Simulation summary

At the r2SCAN+rVV10 level, Ba2SbBSe5 in C2 shows a M_tot per f.u. of 0.00 μ_B.